Q: What does r²SCAN+rVV10 give for As1 Cs2 Cu1 in Cmcm?
A: The avg. Bader charge (Cs) is 0.68 e, the avg. Bader charge (Cu) is -0.13 e and the avg. Bader charge (As) is -1.23 e.